1. monoclinic Ca2NbO3 in No. 12: HSEsol volume 12 Å³/atom
2. tetragonal Au14CuPd in No. 123: DFT-r2SCAN interband ε2 (3 eV) 7.4, interband ε2 (5 eV) 4.8
3. tetragonal Ga2La2Mg in No. 127, substitutional Li impurity at the Ga site (LiGa), 1 in 12: DFT-r2SCAN density of states within about 0.4 eV of the Fermi level 0.946 states/eV per atom
4. tetragonal Ba2BiNPt in No. 123: r2SCAN+rVV10 field gradient Vzz (Ba) 12.4 ×10²¹ V/m², field gradient's asymmetry (Ba) 0.15, quadrupole coupling size (Ba) 70.5 MHz, highest NQR line (Ba) 35.4 MHz, field gradient Vzz (Bi) 79.0 ×10²¹ V/m², field gradient's asymmetry (Bi) 0.00
5. tetragonal BrClF2RbSc in No. 139: r2SCAN+D3(BJ) volume 24 Å³/atom
6. orthorhombic calcium peroxide in No. 63, +3% biaxial strain in the (001) plane: DFT-r2SCAN lowest optical phonon at the zone centre (negative if imaginary) 48.11 cm⁻¹
7. monoclinic InMnScSe3 in No. 11: r2SCAN+rVV10 net magnetic moment 0.0 μB/atom
8. Ge3O4 in P42/mbc, Cl on O's site, site 8g at 0.33 0.83 0.25, in the growth that favours it most: r2SCAN with HSE06 band edges formation energy with Fermi level at valence band top (charge 0) 2.83 eV, formation energy with Fermi level at valence band top (charge -1) 5.32 eV
9. CaLaAgSe3 in P21/m: DFT-PBEsol calculated smallest direct gap 0.792 eV
10. monoclinic La2MgO6Pd in No. 14: DFT-r2SCAN rms displacement at 298 K (La, a) 0.073 Å, rms displacement at 298 K (La, b) 0.074 Å, rms displacement at 298 K (La, c) 0.072 Å, rms displacement at 298 K (Mg, a) 0.069 Å, rms displacement at 298 K (Mg, b) 0.069 Å, rms displacement at 298 K (Mg, c) 0.070 Å
11. ErCu2Ge2 in I4/mmm: DFT-r2SCAN states at the Fermi level 0.20 per eV per atom
12. triclinic CrF2MgO8P2V in No. 2: r2SCAN+U vibrational free energy (50 K) 88 meV/atom, vibrational free energy (100 K) 87 meV/atom, vibrational free energy (200 K) 81 meV/atom, vibrational free energy (298 K) 68 meV/atom, vibrational free energy (600 K) -3 meV/atom, vibrational free energy (1000 K) -148 meV/atom
13. monoclinic MnPtRh3 in No. 11: DFT-r2SCAN largest spin moment within a sphere 3.77 μB
14. trigonal KO6RuTe in No. 149: DFT-r2SCAN electron density of states mass 6.8 m_e, effective density of conduction states at 300 K 4.5e+20 per cm³, distance to the next conduction band of its spin 0.45 eV, hole mass 11 m_e, hole density of states mass 11 m_e, effective density of valence states at 300 K 8.8e+20 per cm³
15. hexagonal Ge3Pr2Zn6 in No. 189: DFT-r2SCAN unscreened plasma energy of free electrons 1.79 eV, least unscreened plasma energy over polarisations 1.62 eV, lowest plasmon 14.25 eV, sunlight absorbed by an opaque piece 42 %, daylight through a 10 nm film 10 %, width of hyperbolic range 0.00 eV
16. monoclinic Ag4Bi3InSb4 in No. 6, on the lattice of Ag4InSn3Sb4: DFT-PBEsol (remark: without LO-TO splitting) highest zone-center phonon frequency 157 cm-1
17. CaAsP in Cc: DFT-r2SCAN field gradient Vzz (Ca) -1.96 ×10²¹ V/m², field gradient's asymmetry (Ca) 0.77, quadrupole coupling size (Ca) 1.93 MHz, highest NQR line (Ca) 0.388 MHz, field gradient Vzz (As) -28.4 ×10²¹ V/m², field gradient's asymmetry (As) 0.45
18. orthorhombic Nb2TaW3 in No. 35, on the lattice of TaW3Mo2: DFT (LDA) density of states within about 0.2 eV of the Fermi level 0.638 states/eV per atom
19. monoclinic Cs3F7Hf in No. 8: DFT-r2SCAN electron mass (at 6° from the normal to the ab plane) 0.45 m_e, electron mass (along b) 0.54 m_e, electron mass (at 6° from a) 0.57 m_e
20. monoclinic ClHgO4Re in No. 12: r2SCAN+rVV10 energy above hull 27 meV/atom, cohesive energy 4.40 eV/atom, density 6.14 g/cm³, formation energy with spin-orbit coupling -1.320 eV/atom
21. orthorhombic potassium strontium hexanitrocuprate(II) in No. 69: DFT-HSE06 calculated band gap 2.8 eV
22. tetragonal AgGdS2 in No. 92, Gd-155 Mossbauer data: DFT-r2SCAN isomer shift against a source in SmPd3 (Gd) 0.53 mm/s, quadrupole coupling (Gd) -1.06 mm/s, field gradient Vzz (Gd) -2.40 ×10²¹ V/m², field gradient's asymmetry (Gd) 0.50
23. Ba8RhAs3Cl4 in R-3m: r2SCAN+rVV10 mean Bader basin volume (Ba) 29.9 Å³, mean Bader basin volume (Rh) 40.1 Å³, mean Bader basin volume (As) 45.0 Å³, mean Bader basin volume (Cl) 36.6 Å³
24. orthorhombic Cu2Nb in No. 71: PET-MAD-S 1.6 (machine-learned potential) (remark: doubtful: it relaxed to a cell whose proportions differ from the given one's by over 8%; without LO-TO splitting) highest zone-center phonon frequency 235 cm-1
25. Ag2Cr2O7 in C2/m: DFT-r2SCAN (remark: without LO-TO splitting) highest zone-center phonon frequency 937 cm-1
26. P63/m Ti3Se4(10-10) on Fm-3m PbSe(110): r2SCAN+rVV10 shortest distance across 2.49 Å
27. tetragonal Al2GaN4Sc in No. 111: WC (remark: doubtful: it includes the strain energy of another functional's geometry) formation energy -1.2 eV/atom
28. Cs3P6N11 in P4132: DFT-r2SCAN electrons per atom (filled shells, Cs 5p) 6.0, band centre from the valence band top (filled shells, Cs 5p) -7.45 eV, electrons per atom (filled shells, P 3p) 1.5, band centre from the valence band top (filled shells, P 3p) -6.85 eV, electrons per atom (filled shells, N 2p) 4.4, band centre from the valence band top (filled shells, N 2p) -3.48 eV
29. monoclinic Cu2Ga2SSe3 in No. 5, at 300 K: DFT-r2SCAN median free path (heat carriers) 180 nm, median speed (heat carriers) 2.5 km/s, median lifetime (heat carriers) 55 ps
30. tetragonal sodium monouranate in No. 123: DFT-HSE06 calculated band gap 3.8 eV
31. NbPt3Si in I4/mmm: DFT-r2SCAN density 14.94 g/cm³, energy above competing phases 25 meV/atom, cohesive energy 6.39 eV/atom, states at Fermi level 0.30 per eV per atom
32. ScHf4In in Cmmm: DFT-r2SCAN resistivity times mean free path along worst axis 28.0 ×10⁻¹⁶ Ω m², spin polarisation of current 11 %